DFT results

- NbMnPd6 (P4/mmm): r2SCAN, Reuss's bound at 300 K bulk modulus (Reuss bound) at 300 K calculated with r²SCAN 168.6 GPa